Within r²SCAN+U, Na2FeCl4 in Pbam is found to have a Na-site V$_{zz}$ of -0.45 ×10²¹ V/m², an electric field gradient asymmetry η at the sodium nucleus of 0.50, an unsigned quadrupole coupling constant (QCC) of Na of 1.14 MHz, a position of the highest-frequency peak in the sodium NQR spectrum of 0.595 MHz, a Fe-site V$_{zz}$ of 17.3 ×10²¹ V/m² and an electric field gradient asymmetry η at the iron nucleus of 0.09.